| Formula | Space group | System | Theory | Root-mean-square displacement of Sn along one axis at 0 K by HSE06 [Å] | Root-mean-square displacement of Sn along one axis at 298 K by HSE06 [Å] |
|---|---|---|---|---|---|
| ZnSn(BO3)2 | R-3 | element: Sn | harmonic phonons in HSE06 (as a correction to r2SCAN's) | 0.03 | 0.057 |